σ-Ni2P2O7 by r²SCAN+U → net magnetic moment 0.00 μB per formula unit
Ra3SnO6 (space group Cmmm) by DFT-HSE06 → net moment per formula unit 0.00 μB
MoTiReS6 (space group P3m1) by DFT (LDA) → total spin moment 0.00 μB/formula unit
CuMgV2O7 (space group P2/c) by r²SCAN+U → magnetic moment 0.00 μB/formula unit
SmH2 (space group Fm-3m) by HSE12 (remark: other calculations of this phase find no net moment) → magnetic moment 6.0 μB/formula unit
MoCaF6 (space group Fm-3m) by LAK (remark: other calculations of this phase find no net moment) → total magnetic moment per formula unit 2.0 μB
double perovskite ErBa2SbO6 by r²SCAN0 (remark: 4f moments left out) → magnetic moment 0.00 μB per formula unit
CdMg3CaB (space group P-3m1) by DFT-r2SCAN → net moment 0.00 μB per formula unit
L12 Pt3Sn (space group Pm-3m) by DFT (LDA) → magnetic moment 0.00 μB/formula unit
SnAu2Eu (space group Fm-3m) by DFT-PBEsol (remark: another spin order may be lower) → magnetic moment per formula unit 6.80 μB
RbLiFe2Br8 (space group C2/m) by r²SCAN+U+rVV10 → net magnetic moment per formula unit 0.00 μB
Ir5CoV6 (space group C2/m) by DFT-r2SCAN → magnetic moment 2.02 μB per formula unit
SbS2 (space group C2/m) by DFT-r2SCAN → net magnetic moment 0.00 μB per formula unit
Ta2FeO6 (space group Immm) by DFT-PBE → total spin moment 0.00 μB per formula unit
KCdO3C3N3 (space group Pnma) by r²SCAN+rVV10 → magnetic moment 0.00 μB per formula unit
BeNdSi (space group P63/mmc) by DFT-PBE (remark: 4f moments left out) → magnetic moment 0.00 μB per formula unit
Co2Mg3La2 (space group C2/m) by DFT-r2SCAN → net magnetic moment 0.00 μB per formula unit
ErIrSi3 (space group I4mm) by PBEsol+SOC (remark: other calculations of this phase find no net moment) → total magnetic moment per formula unit 2.38 μB
zinc-blende GaAs (space group F-43m) by DFT-r2SCAN → total spin moment per formula unit 0.00 μB
Ba3Ru2O12 (space group C2/m) by DFT-r2SCAN → magnetic moment 2.00 μB/formula unit
InN (space group F-43m) by DFT-r2SCAN → total magnetic moment 0.00 μB/formula unit
Fe6AsP2 (space group P-6) by DFT-r2SCAN (remark: another spin order may be lower) → magnetic moment 9.97 μB per formula unit
FeMgLiO3 (space group Imm2) by DD-RSH-CAM → net moment 0.00 μB/formula unit
InCoTiHf (space group P4mm) by PBEsol+SOC → net moment per formula unit 0.28 μB
GaBaSiH (space group P3m1) by r²SCAN+rVV10 → net moment 0.00 μB/formula unit
MgK2SiTe2Se2 (space group P-421m) by r²SCAN+rVV10 → total magnetic moment 0.00 μB per formula unit
AlRhCo (space group P3m1) by revPBE (remark: another spin order may be lower) → total magnetic moment per formula unit 1.07 μB
Ba4Sb2Te (space group Pnma) by r²SCAN+rVV10 → magnetic moment 0.00 μB/formula unit
Cd3Mn3B4O12 (space group R3) by DFT-r2SCAN (remark: another spin order may be lower) → net moment per formula unit 4.99 μB
Bi2Hg3P4 (space group F222) by r²SCAN+rVV10 → net moment per formula unit 0.00 μB
Ni2PdCo5 (space group R3m) by SOGGA (remark: another spin order may be lower) → magnetic moment per formula unit 9.85 μB
RbGdS2 (space group P63/mmc) by PBEsol+SOC (remark: another spin order may be lower) → total magnetic moment per formula unit 6.95 μB